First-principles data

Compound  Space group  Method  Remark  Result
ScCuIn  P-62m  MACE-MPA-0 (machine-learned potential)  -  volume of the unit cell (9 atoms) 170.3 Å³
Pt$_{5}$PdTe$_{9}$S$_{3}$  Cm, #8  rev-vdW-DF2  -  volume of the unit cell (36 atoms) 874.1 Å³
ordered Ba$_{0.5}$Sr$_{0.5}$HfO$_{3}$  P4$_{2}$/mcm, #132  MACE-MPA-0 (machine-learned potential)  -  volume of the unit cell (20 atoms) 289.2 Å³
ZnAuSb  P6$_{3}$mc, #186  SevenNet-0 (machine-learned potential)  doubtful: it relaxed to a cell whose proportions differ from the given one's by over 8%  volume of the unit cell (6 atoms) 132.8 Å³
GaB5N4P2  P-6m2  r2SCAN+rVV10  -  volume of the unit cell (12 atoms) 149.2 Å³
RbTi$_{2}$N$_{3}$  P$\bar{3}$m1, #164  DFT (r2SCAN)  -  volume of the unit cell (Z = 1) 73.80 Å³
OsAsSe  P21/c  DFT (PBEsol)  -  volume of the unit cell 210.5 Å³; number of formula units Z 4
KBiNb$_{2}$O$_{6}$  P4/mmm, #123  SevenNet-l3i5 (machine-learned potential)  -  volume of the unit cell (Z = 1) 135.8 Å³
Nb$_{2}$Ru  Fmmm, #69  MACE-MPA-0 (machine-learned potential)  -  volume of the unit cell 199.3 Å³; number of formula units Z 4; volume per atom 16.61 Å³
Co$_{3}$PtSi$_{8}$  C2/m, #12  GFN1-xTB (tight binding)  -  volume of the unit cell (24 atoms) 350.9 Å³; volume per atom 14.62 Å³
Tl$_{4}$FeF$_{7}$  F$\bar{4}$3m, #216  PBE+U  -  volume of the unit cell 1200 Å³; number of atoms in the cell 48
ordered In$_{0.75}$Al$_{0.25}$Sb$_{0.75}$As$_{0.25}$  Cm, #8  MACE-MPA-0 (machine-learned potential)  -  volume of the unit cell (16 atoms) 523.2 Å³
full-Heusler HfNi$_{2}$Sn  -  N12  -  volume of the unit cell (Z = 4) 237.7 Å³; volume per atom 14.85 Å³
IrIn$_{2}$O$_{6}$  P4$_{2}$/mnm, #136  DFT (r2SCAN)  -  volume of the unit cell (Z = 2) 220.7 Å³
Sc$_{2}$Hf$_{5}$Ti$_{2}$N$_{10}$  P$\bar{1}$, #2  DFT (r2SCAN)  -  volume of the unit cell 219.5 Å³; number of formula units Z 1
PtCuSn$_{2}$  P$\bar{3}$m1, #164  DFT (PBE)  -  volume of the unit cell 80.70 Å³; number of formula units Z 1
Co3N  P6322  DFT (r2SCAN)  doubtful  volume of the unit cell 76.13 Å³; number of atoms in the cell 8
SrH4P2O6  P-1  r2SCAN+rVV10  -  volume of the unit cell 292.8 Å³; number of atoms in the cell 26; volume per atom 11.26 Å³
ordered In$_{0.5}$Al$_{0.25}$Ga$_{0.25}$S$_{0.375}$Se$_{0.625}$  Pm, #6  PET-OMAD-S+D3(BJ) (machine-learned potential)  -  volume of the unit cell 388.0 Å³; number of atoms in the cell 16
LaYAl$_{2}$O$_{6}$  R32, #155  DFT (r2SCAN)  -  volume of the unit cell (hexagonal axes, Z = 3) 315.8 Å³
RuCo3Al4  P4/mmm  DFT-LDA  -  volume of the unit cell 91.63 Å³; number of formula units Z 1
Ta$_{2}$W$_{3}$  Fmmm, #69  DFT (PBEsol)  -  volume of the unit cell 326.6 Å³; number of formula units Z 4; volume per atom 16.33 Å³
K2LiInAs2  Cmce  hybrid DFT (HSE06)  -  volume of the unit cell (Z = 8) 1291 Å³
Bi$_{2}$PtSe$_{2}$S$_{3}$  P$\bar{3}$m1, #164  r2SCAN+D4  -  volume of the unit cell (Z = 1) 195.1 Å³
Mn$_{2}$IrCo$_{2}$PdAl$_{2}$  P$\bar{4}$m2, #115  SevenNet-l3i5 (machine-learned potential)  -  volume of the unit cell 104.4 Å³; number of formula units Z 1
VMoGe$_{4}$  C2/m, #12  DFT (r2SCAN)  -  volume of the unit cell 177.2 Å³; number of formula units Z 2; volume per atom 14.77 Å³
TaNbC$_{2}$  P$\bar{6}$m2, #187  DFT (r2SCAN)  -  volume of the unit cell 52.40 Å³; number of formula units Z 1; volume per atom 13.10 Å³
LaPd$_{2}$B$_{2}$C  I4/mmm, #139  DFT (r2SCAN)  -  volume of the unit cell 161.4 Å³; number of formula units Z 2
Y2Pt2Sn  P4/mbm  DFT (r2SCAN)  -  volume of the unit cell (10 atoms) 219.5 Å³
WReB  C2/m, #12  DFT (r2SCAN)  -  volume of the unit cell 143.6 Å³; number of atoms in the cell 12
CaCuSb  P6$_{3}$/mmc, #194  DFT (r2SCAN)  -  volume of the unit cell (Z = 2) 140.2 Å³
CsTaN2  I-42d  hybrid DFT (HSE06)  -  volume of the unit cell (16 atoms) 340.8 Å³; volume per atom 21.30 Å³